First-principles data

We ran MS1 on AlB2-type YB2 and found that its mean density of states in a window of roughly ±0.4 eV centred on E_F is 0.307 states/eV per atom. We ran r²SCAN on ErAgW2O8 in C2/m and found that its shear modulus is 45.6 GPa, its Young's modulus E is 122 GPa, its Poisson's ratio is 0.33, its crystallographic density D_x is 8.54 g cm⁻³, its incompressibility K is 120 GPa and its universal elastic anisotropy index is 0.46. When an a-Mg0.8Ta0.2O1.3 gate dielectric on Si is calculated with dielectric-dependent PBE0 (remark: a learned potential made the glass; this method failed its lab check), the calculated forbidden gap width of the dielectric is 6.137 eV. When RaCuFeCmO5 in P4mm is calculated with r²SCAN+U, the magnitude of the Cu spin magnetic moment with spin-orbit coupling is 0.58 Bohr magnetons, the magnitude of the Fe spin magnetic moment with spin-orbit coupling is 3.69 Bohr magnetons and the size of the spin moment μ_S per curium atom with spin-orbit interaction included is 6.30 Bohr magnetons. We ran r²SCAN+U on Ti2MnZnO6 in R3 (remark: without LO-TO splitting) and found that its highest-frequency Γ mode without LO–TO splitting is 691 cm⁻¹. We ran r²SCAN+rVV10 on CuSe4S2Br2 in P-1 and found that its energy above hull (E_hull) is 33 meV per atom, its cohesive energy of the solid is 2.78 eV per atom and its crystallographic density D_x is 4.43 g cm⁻³. We ran r²SCAN+rVV10 on HgCu2SiTe2Se2 in C2 (at T = 300 K) and found that its median mean free path of heat carriers is 60 nm, its v_median of heat-carrying phonons is 1.7 km s⁻¹ and its median phonon scattering time for heat-carrying modes is 34 ps. We ran r²SCAN+rVV10 on Zr2AsTe2 in R-3m and found that its volume is 26 Å³/atom. We ran BEEF-vdW on CrKCs2BrCl5 in I4mm and found that its average electron effective mass is 1.38 m₀. We ran r²SCAN + spin-orbit coupling on Co4MoHf in F-43m and found that its orbital magnetic moment of hafnium with spins along the a axis is -0.014 Bohr magnetons, its orbital magnetic moment of molybdenum with spins along the a axis is -0.028 Bohr magnetons and its orbital magnetic moment of cobalt with spins along the a axis is 0.097 Bohr magnetons. We ran r²SCAN on AlMg4Sc5 in P4/mmm (remark: metallic, and in good metals electrons carry most of the heat) and found that its bulk-to-shear modulus ratio is 1.73, its speed of sound (longitudinal) is 6.20 km s⁻¹, its transverse elastic wave velocity v_t is 3.54 km s⁻¹, its mean sound speed is 3.94 km s⁻¹, its characteristic Debye temperature Θ is 416 K and its minimum lattice thermal conductivity is 0.93 W/m-K. We ran r²SCAN+rVV10 on C18H10O4 in P-1 and found that its C–H nearest-neighbor distance is 1.08 angstrom, its C–O nearest-neighbor distance is 1.21 angstrom and its shortest C–C distance is 1.35 angstrom.